Task: estimate the DFT-r2SCAN result for orthorhombic GaAl2Sb3 (space group C2221).
Answer: frequency of the lowest Γ-point optical mode (negative values denote imaginary frequencies) 59.23 cm-1, αV/3 (300 K) 5.195 10⁻⁶/K, mode-averaged Grüneisen parameter at room temperature 0.659, Cp at room temperature 138.72 J/(mol K) and standard entropy at 298.15 K 203.82 J/(mol K)

Task: estimate the DFT-r2SCAN result for tetragonal LaNiPdSnSb (space group P4/nmm).
Answer: distance to the convex hull 9 meV atom⁻¹, E_coh 4.54 eV/atom, density of states at the Fermi level 0.40 per eV per atom, unrenormalised electronic heat capacity coefficient 4.70 mJ/(mol K²), density 8.52 g/cm³ and formation energy with SOC -0.841 eV/atom

Q: What does r2SCAN+rVV10 give for monoclinic Ca2Ni (space group C2/m)?
A: The distance to the convex hull is 9 meV atom⁻¹, the E_coh is 3.17 eV/atom, the density of states at the Fermi level is 0.68 per eV per atom, the unrenormalised electronic heat capacity coefficient is 4.80 mJ/(mol K²) and the density is 2.69 g/cm³.

Task: estimate the DFT-r2SCAN result for monoclinic Ca4PtZn (space group C2/c).
Answer: distance to the convex hull 56 meV atom⁻¹, E_coh 3.04 eV/atom, density of states at the Fermi level 0.64 per eV per atom, unrenormalised electronic heat capacity coefficient 9.00 mJ/(mol K²), density 3.90 g/cm³ and formation energy with SOC -0.442 eV/atom

Q: What does DFT-r2SCAN give for Sc6Ni7Al16 (space group Fm-3m)?
A: The phonon entropy Sph(50 K) is 32 J/(mol K), the phonon entropy Sph(100 K) is 165 J/(mol K), the phonon entropy Sph(200 K) is 476 J/(mol K), the phonon entropy Sph(298 K) is 716 J/(mol K), the phonon entropy Sph(600 K) is 1192 J/(mol K) and the phonon entropy Sph(1000 K) is 1554 J/(mol K).

Q: What does DFT-r2SCAN give for hexagonal Sc2Al (space group P63/mmc)?
A: The distance to the convex hull is 0.0 meV atom⁻¹, the E_coh is 4.26 eV/atom, the density of states at the Fermi level is 0.90 per eV per atom, the unrenormalised electronic heat capacity coefficient is 6.39 mJ/(mol K²) and the density is 3.04 g/cm³.

Q: What does DFT-r2SCAN give for orthorhombic La3Ga8 (space group Immm)?
A: The distance to the convex hull is 0.0 meV atom⁻¹, the E_coh is 3.86 eV/atom, the density of states at the Fermi level is 0.27 per eV per atom, the unrenormalised electronic heat capacity coefficient is 6.9 mJ/(mol K²) and the density is 6.65 g/cm³.

Q: What does DFT-r2SCAN give for tetragonal NiRhPtGa (space group I-4m2)?
A: The distance to the convex hull is 14 meV atom⁻¹, the E_coh is 5.09 eV/atom, the density of states at the Fermi level is 0.61 per eV per atom, the unrenormalised electronic heat capacity coefficient is 5.76 mJ/(mol K²), the density is 13.22 g/cm³ and the formation energy with SOC is -0.423 eV/atom.

Task: estimate the DFT-r2SCAN result for orthorhombic Pt2RhSi (space group Fmmm).
Answer: distance to the convex hull 101 meV atom⁻¹, E_coh 5.92 eV/atom, density of states at the Fermi level 0.76 per eV per atom, unrenormalised electronic heat capacity coefficient 7.20 mJ/(mol K²), density 15.24 g/cm³ and formation energy with SOC -0.529 eV/atom

Task: estimate the r2SCAN+rVV10 result for rhombohedral VS2 (space group R-3m).
Answer: distance to the convex hull 34 meV atom⁻¹, E_coh 4.73 eV/atom, density of states at the Fermi level 0.17 per eV per atom, unrenormalised electronic heat capacity coefficient 1.20 mJ/(mol K²) and density 3.52 g/cm³

Q: What does DFT-r2SCAN give for monoclinic Sc4Ta2C3S3 (space group C2/c)?
A: The distance to the convex hull is 92 meV atom⁻¹, the E_coh is 6.71 eV/atom, the density of states at the Fermi level is 0.37 per eV per atom, the unrenormalised electronic heat capacity coefficient is 10.6 mJ/(mol K²), the density is 6.46 g/cm³ and the formation energy with SOC is -1.394 eV/atom.

Q: What does DFT-r2SCAN give for Ag3Al (space group I4/mmm)?
A: The distance to the convex hull is 36 meV atom⁻¹, the E_coh is 3.08 eV/atom, the density of states at the Fermi level is 0.30 per eV per atom, the unrenormalised electronic heat capacity coefficient is 2.84 mJ/(mol K²) and the density is 8.75 g/cm³.
In the lab, Ag3Al (Mn type (cP20), P4332) shows a density of 8.7 g/cm³.

Task: estimate the DFT-r2SCAN result for cubic Zn3MnSe4 (space group P-43m).
Answer: phonon entropy Sph(50 K) 40.0 J/(mol K), phonon entropy Sph(100 K) 112.0 J/(mol K), phonon entropy Sph(200 K) 224.0 J/(mol K), phonon entropy Sph(298 K) 297.6 J/(mol K), phonon entropy Sph(600 K) 433.6 J/(mol K) and phonon entropy Sph(1000 K) 535.2 J/(mol K)

Task: estimate the DFT-r2SCAN result for Hf2Cu3Au (space group P4mm).
Answer: distance to the convex hull 74 meV atom⁻¹, E_coh 4.87 eV/atom, density of states at the Fermi level 0.32 per eV per atom, unrenormalised electronic heat capacity coefficient 4.50 mJ/(mol K²), density 13.04 g/cm³ and formation energy with SOC -0.248 eV/atom

Task: estimate the r2SCAN, harmonic result for tetragonal MgRe2Al (space group P4mm).
Answer: first phonon band gap edge ratio from r2SCAN (upper/lower, 1 when there is no gap) 1, DFT-r2SCAN zero point energy 42.5 meV atom⁻¹ and S_vib(298 K, r2SCAN) 105.2 J/(mol K)

Task: estimate the DFT-r2SCAN result for tetragonal Fe2VGa (space group P4/mmm).
Answer: distance to the convex hull 78 meV atom⁻¹, E_coh 4.31 eV/atom, density of states at the Fermi level 0.55 per eV per atom, unrenormalised electronic heat capacity coefficient 5.20 mJ/(mol K²) and density 7.88 g/cm³

Q: What does DFT-r2SCAN give for cubic MgNbOsAl (space group F-43m)?
A: The phonon entropy Sph(50 K) is 6.4 J/(mol K), the phonon entropy Sph(100 K) is 27.2 J/(mol K), the phonon entropy Sph(200 K) is 70.8 J/(mol K), the phonon entropy Sph(298 K) is 104.4 J/(mol K), the phonon entropy Sph(600 K) is 169.6 J/(mol K) and the phonon entropy Sph(1000 K) is 219.6 J/(mol K).

Q: What does PBEsol+DMFT give for Heusler MgNi2Sb?
A: The electronic specific-heat coefficient γ is 4.456 mJ/(mol K²).

Q: What does PBEsol+DMFT give for tetragonal TaCrIr6 (space group P4/mmm)?
A: The electronic specific-heat coefficient γ is 35.224 mJ/(mol K²).

Task: estimate the DFT-r2SCAN result for monoclinic In15SnO24 (space group C2).
Answer: distance to the convex hull 5 meV atom⁻¹, E_coh 4.52 eV/atom, density of states at the Fermi level 0.03 per eV per atom, unrenormalised electronic heat capacity coefficient 2.8 mJ/(mol K²), density 7.01 g/cm³ and formation energy with SOC -1.832 eV/atom

Task: estimate the r2SCAN+U result for orthorhombic NdCoO3 (space group Pnma).
Answer: CV at 50 K 12.5 J/(mol K), CV at 100 K 36.0 J/(mol K), CV at 200 K 75.0 J/(mol K), CV at 298 K 95.5 J/(mol K), CV at 600 K 116.0 J/(mol K) and CV at 1000 K 121.5 J/(mol K)

Task: estimate the PBEsol+DMFT result for Co3CuAl4 (space group P2/m) (+1.2% uniaxial strain along [001]).
Answer: electronic specific-heat coefficient γ 15.104 mJ/(mol K²)

Q: What does r2SCAN, harmonic give for trigonal Y6O6(CN2)2Te (space group P-3m1)?
A: The first phonon band gap edge ratio from r2SCAN (upper/lower, 1 when there is no gap) is 1.12, the DFT-r2SCAN zero point energy is 75.1 meV atom⁻¹ and the S_vib(298 K, r2SCAN) is 386 J/(mol K).

Task: estimate the PBEsol+DMFT result for tetragonal Sc5CoGa4 (space group P4/mmm) (-1% equibiaxial strain in (001)).
Answer: electronic specific-heat coefficient γ 18.59 mJ/(mol K²)

Q: What does r2SCAN+U give for triclinic Mn7Sb(PO4)12 (space group P1)?
A: The distance to the convex hull is 66 meV atom⁻¹, the density of states at the Fermi level is 0.30 per eV per atom, the unrenormalised electronic heat capacity coefficient is 48.3 mJ/(mol K²) and the density is 3.49 g/cm³.

Q: What does PBEsol+DMFT give for tetragonal ZrTiAg (101) (space group P4/nmm) (9.7 Å thick layer)?
A: The electronic specific-heat coefficient γ is 11.865 mJ/(mol K²).

Q: What does PBEsol+DMFT give for trigonal Mo2VSe4Te2 (space group P3m1)?
A: The electronic specific-heat coefficient γ is 28.269 mJ/(mol K²).

Q: What does DFT-r2SCAN give for InAlP2 (space group I-42d)?
A: The phonon entropy Sph(50 K) is 10.0 J/(mol K), the phonon entropy Sph(100 K) is 30.8 J/(mol K), the phonon entropy Sph(200 K) is 71.6 J/(mol K), the phonon entropy Sph(298 K) is 103.6 J/(mol K), the phonon entropy Sph(600 K) is 167.6 J/(mol K) and the phonon entropy Sph(1000 K) is 217.6 J/(mol K).

Q: What does r2SCAN+rVV10 give for double perovskite Cs2NaErCl6?
A: The CV at 50 K is 124 J/(mol K), the CV at 100 K is 187 J/(mol K), the CV at 200 K is 228 J/(mol K), the CV at 298 K is 239 J/(mol K), the CV at 600 K is 247 J/(mol K) and the CV at 1000 K is 248 J/(mol K).

Task: estimate the PBEsol+DMFT result for tetragonal Ni2Cu2Al (space group I4/mmm).
Answer: electronic specific-heat coefficient γ 6.300 mJ/(mol K²)

Task: estimate the r2SCAN+rVV10 result for hexagonal U3ScSb5 (space group P63/mcm).
Answer: distance to the convex hull 0.0 meV atom⁻¹, E_coh 4.79 eV/atom, density of states at the Fermi level 0.59 per eV per atom, unrenormalised electronic heat capacity coefficient 12.51 mJ/(mol K²), density 9.73 g/cm³ and formation energy with SOC -0.762 eV/atom

Task: estimate the r2SCAN+rVV10 result for orthorhombic Ag2PtBr5 (space group Cmcm).
Answer: distance to the convex hull 53 meV atom⁻¹, E_coh 2.83 eV/atom, density of states at the Fermi level 0.06 per eV per atom, unrenormalised electronic heat capacity coefficient 1.12 mJ/(mol K²), density 6.24 g/cm³ and formation energy with SOC -0.340 eV/atom